[r2SCAN] ScAuSb₂ in Cm: K0 = 81 GPa
[r2SCAN] Ba₃Ca₂Mg₇ in R3̄m: K0 = 22 GPa
[r2SCAN+rVV10] IrSbTe in Pmn2₁: K0 = 132 GPa
[SevenNet-0+D3(BJ) (machine-learned potential)] HgHfF₆ in R3̄ (remark: doubtful: it relaxed to a cell whose proportions differ from the given one's by over 8%): K0 = 16 GPa
[r2SCAN] BiMg2InO6 in R3: K0 = 147 GPa
[PBEsol] Sr₂Ca₂Sb₂S in I4/mmm: K0 = 41 GPa
[r2SCAN+U] HgNiMn₂O₆ in R3: K0 = 169 GPa
[r2SCAN] Li₅ScS₄ in Pmmn: K0 = 37 GPa
[MACE-MPA-0 (machine-learned potential)] InGa₄As₂P₃ in R3m: K0 = 70 GPa
[r2SCAN+U] Co₂GeO₃ in P1̄: K0 = 73 GPa
[r2SCAN] Sc₂MgAu₄Al in R3̄m: K0 = 116 GPa
[r2SCAN] Hf₂Zr₂N₃ in C2/m: K0 = 219 GPa
[r2SCAN] Ca₅Mg₃ in Cmmm: K0 = 23 GPa
[r2SCAN+rVV10] AgTaS2 in P63/mmc: K0 = 108 GPa
[rVV10] AuInTe₂ in P1: K0 = 27 GPa
[r2SCAN] MoPt2GeSi2 in Pmc21: K0 = 195 GPa